Simulation summary

formula, space group, system, theory, remark, result
LaTiO3, C2/m, "(100)-oriented surface, 13.1 Å film", OFR2, -, DOS within ~0.2 eV of EF 0.227 states/eV per atom
NbS2, P-6m2, "ultrathin sheet, 4 layers", HSEsol, -, DOS within ~0.2 eV of EF 0.740 states/eV per atom
Ta2W3, R-3m, -4.5% uniaxial strain along [0001], r²SCAN, -, DOS within ~0.2 eV of EF 0.510 states/eV per atom; ΔE vs. the undeformed cell 33.25 meV per atom; uniaxial stress (tension positive) -16.10 GPa
TiTaGaC, P-3m1, +3% biaxial strain in the (0001) plane, LDA, -, DOS within ~0.2 eV of EF 0.329 states/eV per atom; ΔE vs. the undeformed cell 25.94 meV per atom; average in-plane stress (tensile positive) 10.15 GPa
Pt2Ni3In4, P3m1, -, HSE06, -, DOS within ~0.2 eV of EF 0.366 states/eV per atom
Sc2GeTe, R-3m, -, PBEsol, -, "DOS within ~0.2 eV of EF 0.196 states/eV per atom; average Fermi velocity 5.858 10⁵ m/s; isotropic shear modulus μ (Hill approximation) 41.91 GPa; Young's modulus E in the Hill approximation 105.7 GPa; direction-averaged Drude plasma frequency 2.771 eV; bare in-plane plasma frequency ωp,ab 2.844 eV"
MgRuTe, F-43m, -, v2-sregTM, -, DOS within ~0.2 eV of EF 0.976 states/eV per atom; average Fermi velocity 4.272 10⁵ m/s
V4Mo, R-3m, at 12 GPa, r²SCAN, -, DOS within ~0.2 eV of EF 1.272 states/eV per atom
Zn2Al, C2/m, on the lattice of Au2Al, optB88-vdW, -, DOS within ~0.2 eV of EF 0.344 states/eV per atom
Mn2CoGe, F-43m, -0.75% uniaxial strain along [001], PBEsol+SOC, doubtful, DOS within ~0.2 eV of EF 1.047 states/eV per atom; highest spin magnetic moment among all atomic sites 3.130 μ_B; largest single-atom μ_orb (magnitude) 0.055 μ_B
S, R-3m, -, PBEsol+SOC, -, DOS within ~0.2 eV of EF 1.042 states/eV per atom
MoPdZn2, P4/mmm, on the lattice of NbPdZn2, r2SCAN+SOC, -, DOS within ~0.2 eV of EF 0.534 states/eV per atom; average Fermi velocity 4.704 10⁵ m/s
kotulskite (PdTe), -, +2.4% biaxial strain in the (10-10) plane, HSE06, -, DOS within ~0.2 eV of EF 0.378 states/eV per atom; average Fermi velocity 6.688 10⁵ m/s; ΔE vs. the undeformed cell 5.795 meV per atom; average in-plane stress (tensile positive) 1.897 GPa
Y2Au3Si, Pmm2, +1% biaxial strain in the (100) plane, MS-PBEl, -, DOS within ~0.2 eV of EF 0.425 states/eV per atom
Ni2AgZn, P4/mmm, -, HSE06, -, DOS within ~0.2 eV of EF 0.188 states/eV per atom; average Fermi velocity 8.316 10⁵ m/s; isotropic shear modulus μ (Hill approximation) 54.90 GPa; Young's modulus E in the Hill approximation 145.5 GPa; C11 177.3 GPa; C12 115.4 GPa
In5Bi, R32, "(10-10) surface, 6.6 Å film", LDA, "doubtful: the cells may differ in a second way, such as a distortion that only some of them made, so their differences needn't come from the stated change", DOS within ~0.2 eV of EF 0.439 states/eV per atom
Hf4AuGeC2, P-6m2, +1.5% biaxial strain in the (0001) plane, MVS, -, DOS within ~0.2 eV of EF 0.418 states/eV per atom
α′-Ag3In, -, "+1% uniaxial strain along [111], other dimensions held", r²SCAN, -, DOS within ~0.2 eV of EF 0.292 states/eV per atom; average Fermi velocity 12.63 10⁵ m/s
LaGaAl, C2/m, -, LDA, -, DOS within ~0.2 eV of EF 0.446 states/eV per atom
Ga3Al2N2As3, R3m, -, LDA, -, DOS within ~0.2 eV of EF 0.086 states/eV per atom
ordered Nb0.5Ta0.5Mo2, Cmmm, +4.5% shear strain between [100] and [001], HSE06, -, DOS within ~0.2 eV of EF 0.340 states/eV per atom; ΔE vs. the undeformed cell 16.89 meV per atom; τ 7.351 GPa
Au6NiBi, P4/mmm, on the lattice of Pd6NiBi, PBEsol+SOC, -, DOS within ~0.2 eV of EF 0.376 states/eV per atom
Hf4GaC2Te, P-6m2, -, rMS-RPBEl, -, DOS within ~0.2 eV of EF 0.208 states/eV per atom
LaScIn, P4/nmm, -, HSE06, -, DOS within ~0.2 eV of EF 1.195 states/eV per atom
CoCu5Pd3, Imm2, -, PBEsol, -, DOS within ~0.2 eV of EF 0.957 states/eV per atom; spin polarization ratio near the Fermi energy -65.28 %; highest spin magnetic moment among all atomic sites 1.768 μ_B
BaCdGa2Al, I-4m2, -, optPBE-vdW, -, DOS within ~0.2 eV of EF 0.329 states/eV per atom
Au6Ag5Ge, C2/m, "(010)-oriented surface, 13.0 Å film", PBEsol, -, DOS within ~0.2 eV of EF 0.281 states/eV per atom
Sc4RuZnGa2, R-3m, -, HSE06, -, DOS within ~0.2 eV of EF 0.366 states/eV per atom
ZrTaHf2, Fm-3m, -, TM, -, DOS within ~0.2 eV of EF 1.806 states/eV per atom; average Fermi velocity 3.397 10⁵ m/s
BaMgAg, Pnma, "(001)-oriented surface, 13.5 Å film", PBEsol, -, DOS within ~0.2 eV of EF 0.779 states/eV per atom
TaNi7, Fm-3m, -, revTPSS, -, DOS within ~0.2 eV of EF 1.093 states/eV per atom; spin polarization ratio near the Fermi energy -52.35 %; highest spin magnetic moment among all atomic sites 0.828 μ_B
RuPd3, Pm-3m, -, r²SCAN, -, DOS within ~0.2 eV of EF 1.470 states/eV per atom; isotropic shear modulus μ (Hill approximation) 92.04 GPa; Young's modulus E in the Hill approximation 242.6 GPa; C11 302.1 GPa; C12 182.4 GPa; C44 122.8 GPa